Computed values

* Ba1 In1 O4 Y1 (P21/c, No. 14), temperature: 600 K: DFT (r2SCAN) force from third-order IFCs as % of that from second-order IFCs at classical thermal displacements 23, four-phonon scattering as a percentage of all scattering of heat-carrying phonons 12, percent of lattice heat conduction due to interband phonon tunneling 34
* CrB-type YGe, temperature: 600 K: DFT (r2SCAN) force from third-order IFCs as % of that from second-order IFCs at classical thermal displacements 21, four-phonon scattering as a percentage of all scattering of heat-carrying phonons 28, percent of lattice heat conduction due to interband phonon tunneling 2
* LiNdP4N8 (Pnma), at 300 K: DFT (r2SCAN) force from third-order IFCs as % of that from second-order IFCs at classical thermal displacements 12, four-phonon scattering as a percentage of all scattering of heat-carrying phonons 4, percent of lattice heat conduction due to interband phonon tunneling 6
* CsAlO2 (cesium aluminate) (Fd-3m, No. 227), temperature: 300 K: DFT (r2SCAN) force from third-order IFCs as % of that from second-order IFCs at classical thermal displacements 16, percent of lattice heat conduction due to interband phonon tunneling 18
* As1 Ca2 Mg1 Sb1 (Cmc21, No. 36), temperature: 300 K: r2SCAN+rVV10 force from third-order IFCs as % of that from second-order IFCs at classical thermal displacements 18, four-phonon scattering as a percentage of all scattering of heat-carrying phonons 4, percent of lattice heat conduction due to interband phonon tunneling 4
* zinc-blende aluminum phosphide (F-43m, No. 216), temperature: 300 K: DFT (r2SCAN) force from third-order IFCs as % of that from second-order IFCs at classical thermal displacements 16, four-phonon scattering as a percentage of all scattering of heat-carrying phonons 9, percent of lattice heat conduction due to interband phonon tunneling 0.00
* MgIn2Se4 (magnesium indium selenide) (R-3m, No. 166), temperature: 600 K: r2SCAN+rVV10 force from third-order IFCs as % of that from second-order IFCs at classical thermal displacements 28, four-phonon scattering as a percentage of all scattering of heat-carrying phonons 23, percent of lattice heat conduction due to interband phonon tunneling 4
* Hf1 O7 Si2 V1 (C2, No. 5), temperature: 600 K: r2SCAN+U force from third-order IFCs as % of that from second-order IFCs at classical thermal displacements 20, four-phonon scattering as a percentage of all scattering of heat-carrying phonons 20, percent of lattice heat conduction due to interband phonon tunneling 15
* Mo2C (dimolybdenum carbide) (Pbcn, No. 60), temperature: 600 K: DFT (r2SCAN) force from third-order IFCs as % of that from second-order IFCs at classical thermal displacements 19, four-phonon scattering as a percentage of all scattering of heat-carrying phonons 9, percent of lattice heat conduction due to interband phonon tunneling 1
* O6 Ru1 Sb1 Sr1 (P312, No. 149), temperature: 600 K: DFT (r2SCAN) force from third-order IFCs as % of that from second-order IFCs at classical thermal displacements 20, four-phonon scattering as a percentage of all scattering of heat-carrying phonons 9, percent of lattice heat conduction due to interband phonon tunneling 8
* B6 Ho1 O18 Sc1 Sr6 (R-3, No. 148), temperature: 300 K: DFT (r2SCAN) force from third-order IFCs as % of that from second-order IFCs at classical thermal displacements 13, four-phonon scattering as a percentage of all scattering of heat-carrying phonons 13, percent of lattice heat conduction due to interband phonon tunneling 25
* Mn3 O8 Sr2 Y1 (P4/mmm, No. 123), temperature: 300 K: r2SCAN+U force from third-order IFCs as % of that from second-order IFCs at classical thermal displacements 17, four-phonon scattering as a percentage of all scattering of heat-carrying phonons 7, percent of lattice heat conduction due to interband phonon tunneling 14
* Ag1 Sc1 Se2 (P212121, No. 19), temperature: 300 K: DFT (r2SCAN) force from third-order IFCs as % of that from second-order IFCs at classical thermal displacements 23, four-phonon scattering as a percentage of all scattering of heat-carrying phonons 15, percent of lattice heat conduction due to interband phonon tunneling 41
* CaPtF6 (calcium hexafluoroplatinate) (R-3, No. 148), temperature: 300 K: DFT (r2SCAN) force from third-order IFCs as % of that from second-order IFCs at classical thermal displacements 17, four-phonon scattering as a percentage of all scattering of heat-carrying phonons 41, percent of lattice heat conduction due to interband phonon tunneling 23
* Be1 Te4 Zn3 (P-43m, No. 215), temperature: 300 K: r2SCAN+rVV10 force from third-order IFCs as % of that from second-order IFCs at classical thermal displacements 20, four-phonon scattering as a percentage of all scattering of heat-carrying phonons 16, percent of lattice heat conduction due to interband phonon tunneling 1
* Al1 As1 S1 Si1 (P3m1, No. 156), temperature: 600 K: r2SCAN+rVV10 force from third-order IFCs as % of that from second-order IFCs at classical thermal displacements 22, four-phonon scattering as a percentage of all scattering of heat-carrying phonons 14, percent of lattice heat conduction due to interband phonon tunneling 0.00
* Er2CdS4 (Fd-3m), at 600 K: DFT (r2SCAN) force from third-order IFCs as % of that from second-order IFCs at classical thermal displacements 28, four-phonon scattering as a percentage of all scattering of heat-carrying phonons 17, percent of lattice heat conduction due to interband phonon tunneling 7
* GaTaO4 (gallium tantalate) (Cmmm, No. 65), temperature: 300 K: DFT (r2SCAN) force from third-order IFCs as % of that from second-order IFCs at classical thermal displacements 13, four-phonon scattering as a percentage of all scattering of heat-carrying phonons 9, percent of lattice heat conduction due to interband phonon tunneling 3
* As1 Cr1 O6 Sn1 (P42nm, No. 102), temperature: 600 K: r2SCAN+U force from third-order IFCs as % of that from second-order IFCs at classical thermal displacements 16, four-phonon scattering as a percentage of all scattering of heat-carrying phonons 6, percent of lattice heat conduction due to interband phonon tunneling 5